Calculated properties

1. hexagonal NbFeB (space group No. 189): r2SCAN unit-cell volume (9 atoms) 100.1 Å³, volume per atom 11.12 Å³
2. orthorhombic Ag2SiS3 (space group No. 36): r2SCAN unit-cell volume (Z = 4) 511.5 Å³, volume per atom 21.31 Å³
3. orthorhombic KLuHgTe3 (space group No. 63): r2SCAN unit-cell volume (24 atoms) 818.4 Å³
4. orthorhombic In3P2As (space group No. 20): PBE+D3(BJ) unit-cell volume 642.1 Å³, number of atoms in the cell 24
5. half-Heusler CuMnSb: PET-OMat-S (machine-learned potential) (remark: not the ground state) unit-cell volume (Z = 4) 227.6 Å³, volume per atom 18.97 Å³
6. hexagonal LuHBr2 (space group No. 194): LDA+U unit-cell volume (Z = 2) 157.1 Å³
7. rhombohedral CdZn4SeTe4 (space group No. 160): PET-MAD-S 1.6 (machine-learned potential) unit-cell volume (hexagonal axes) 857.4 Å³, number of formula units Z 3
8. monoclinic HfSn(PO4)2 (space group No. 5): PBE unit-cell volume (Z = 2) 394.6 Å³, volume per atom 16.44 Å³
9. rhombohedral lithium hexafluoroaurate (LiAuF6) (space group No. 148): PBEsol (remark: doubtful) unit-cell volume (hexagonal axes, 24 atoms) 303.9 Å³, volume per atom 12.66 Å³
10. monoclinic Cs3C14 (space group No. 12): r2SCAN unit-cell volume 446.4 Å³, number of formula units Z 2, volume per atom 13.13 Å³
11. MgIr2O6 (space group P-421m): N12 unit-cell volume (18 atoms) 189.4 Å³
12. scheelite-type hafnium germanate: revPBE unit-cell volume 259.9 Å³, number of formula units Z 4, volume per atom 10.83 Å³
13. rhombohedral K3Na2Mn2I9 (space group No. 146): r2SCAN unit-cell volume (hexagonal axes) 2363 Å³, number of atoms in the cell 48
14. hexagonal Sn6CuTeSe (space group No. 174): HSE06 unit-cell volume 234.9 Å³, number of formula units Z 1
15. trigonal Ge5Si3 (space group No. 156): TPSS unit-cell volume 178.1 Å³, number of atoms in the cell 8
16. tetragonal BaTiRhP2 (space group No. 119): r2SCAN unit-cell volume 208.4 Å³, number of formula units Z 2